DFT results

## Hf2Ti2PdCu (No. 35), 2 + 2 superlattice
r²SCAN results
average bond length from Ti to its 12 closest atoms: 2.889 Å